Simulation summary

calcium nickel oxide CaNi<sub>3</sub>O<sub>6</sub> (space group C2/m) by r²SCAN → magnetic moment 0.00 μB/atom
Tl2Ba3I8 (space group C2) by r²SCAN → magnetic moment 0.00 μB/atom